{"compound": "SnGa₂Nb₅", "space_group": "Fmmm", "method": "r²SCAN", "absorptive part ε2 of the interband dielectric function averaged from 800 to 2500 nm": 38}
{"compound": "FeMnFrF₆", "space_group": "Imma", "method": "r2SCAN+U", "net magnetic moment μ [μB per atom]": 0.0}
{"compound": "CrCmPoO6", "space_group": "P-31c", "method": "r²SCAN", "site-resolved magnetic moment (O) [μ_B]": 0.00}
{"compound": "CsNi2F6", "space_group": "Fd-3m", "method": "r2SCAN+U", "Ni-3d N(EF) per eV per Ni atom": 0.31, "F-2p N(EF) per eV per F atom": 0.13}
{"compound": "VRuRhAl", "space_group": "F-43m", "method": "r²SCAN", "net magnetic moment μ [μB per atom]": 0.2}
{"compound": "Sc₆GeTe₅", "space_group": "P6̄2m", "method": "r²SCAN", "shear modulus [GPa]": 42, "E [GPa]": 104}
{"compound": "V₂Sr₃O₆", "space_group": "P1̄", "method": "r2SCAN+U", "avg. Bader charge (Sr) [e]": 1.57, "avg. Bader charge (V) [e]": 1.84, "avg. Bader charge (O) [e]": -1.40}
{"compound": "Ni₂Sm₂Si₂I", "space_group": "I4/mmm", "method": "r²SCAN", "remark": "4f levels left out", "computed energy gap [eV]": 0.0}
{"compound": "AgHf₂(001) slab", "space_group": "I4/mmm", "method": "r²SCAN", "specific surface energy [J m-2]": 1.5}
{"compound": "Pu₄NaBr₁₀", "space_group": "I4/m", "method": "r2SCAN+rVV10", "size of the spin moment per plutonium atom with spin-orbit interaction included [μ_B]": 5.30, "total spin mag. moment incl. SO coupling [μB per formula unit]": 22.49}
{"compound": "RbSrCl3", "space_group": "R-3", "method": "r2SCAN+U ΔSCF, scaled to measurement", "estimated lowest 4f→5d absorption energy of Ce³⁺ [eV]": 3.76}
{"compound": "ordered Sn₃.₅Ge₂.₅C", "space_group": "Cm", "method": "PET-MAD-S 1.6 (machine-learned potential)", "min. optical phonon freq. at Γ (imag. as negative) [1/cm]": 38.41}
{"compound": "diamond cubic Si", "space_group": "Fd3̄m", "system": "nearest-neighbor Se_Si–Bi_Si pair", "method": "r²SCAN", "trap level Et − Ev (+/0) [eV]": 0.66}
{"compound": "ordered Hf₀.₅Ti₁.₅Zn", "space_group": "P4mm", "method": "r²SCAN", "absorptive part ε2 of the interband dielectric function averaged from 800 to 2500 nm": 24}
{"compound": "Rb6I2BrCl2", "space_group": "C2/m", "method": "r2SCAN+rVV10", "mean Rb Bader volume [Å³]": 33.5, "mean I Bader volume [Å³]": 64.1, "mean Br Bader volume [Å³]": 50.6, "mean Cl Bader volume [Å³]": 42.8}
{"compound": "ordered In₀.₅Al₀.₅N", "space_group": "I4̄2d", "system": "p-type carriers", "method": "r2SCAN + spin-orbit coupling", "Seebeck coefficient at 300 K and a carrier concentration of 1e+18 cm⁻³ [uV/K]": 585, "Seebeck coefficient at 300 K and a carrier concentration of 1e+19 cm⁻³ [uV/K]": 392, "Seebeck coefficient at 300 K and a carrier concentration of 1e+20 cm⁻³ [uV/K]": 229, "Seebeck coefficient at 300 K and a carrier concentration of 1e+21 cm⁻³ [uV/K]": 116}
{"compound": "TaMoWC₃", "space_group": "P6̄", "system": "at the lattice parameters of WMoCrC₃", "method": "r²SCAN", "average distance from each atom to its closest neighbor [Å]": 2.140, "⟨d⟩ from the Ta site to its 6 NNs [Å]": 2.174}
{"compound": "NiCu5Zn", "space_group": "Cm", "method": "r²SCAN", "450 nm reflectance [%]": 61, "550 nm reflectance [%]": 66, "633 nm reflectance [%]": 68, "650 nm reflectance [%]": 69}
{"compound": "MgSb₂Te₂Se₂", "space_group": "R3̄m", "system": "temperature: 300, bands: hse06, carriers: electrons, doping: 19", "method": "perturbation theory (r2SCAN)", "high-frequency dielectric constant ε∞ used in the AMSET calculation": 15.7}
{"compound": "LaAlO₃(112̄0) (R3̄c) covered by ScNiSb(110) (F4̄3m)", "method": "r2SCAN+rVV10", "ideal work of separation [J m-2]": 1.67, "shortest interatomic distance across the interface [Å]": 2.01, "dipole potential step across the interface [eV]": 1.15}
{"compound": "Sn₂CaK₂S₄", "space_group": "C2/m", "method": "LDA", "computed energy gap [eV]": 1.0}
{"compound": "K₆SBr₂Cl₂", "space_group": "C2/m", "method": "r2SCAN+rVV10 shifted to the HSE06 gap", "b-axis refractive index at 589 nm": 1.61, "refractive index for 589 nm light polarised at an angle of 26° to the a-axis": 1.63, "principal index of refraction at λ = 589 nm with vibration direction 46° from c": 1.65}
{"compound": "Ti₄FeMgO₁₀", "space_group": "Amm2", "method": "r²SCAN", "ρ [g/cm3]": 3.93, "E_hull (compound itself excluded from the hull) [meV atom⁻¹]": 9, "cohesion energy [eV/atom]": 6.40, "experiment": "Mg0.5Fe0.5Ti2O5 (alloy, pseudobrookite, Cmcm): density 3.904 g/cm³ (X-ray)"}
{"compound": "Ag3AuS2", "space_group": "R32", "method": "r2SCAN shifted to the HSE06 gap", "n(E ⊥ c) at 589 nm": 2.91, "refractive index along the c axis at 589 nm": 3.02}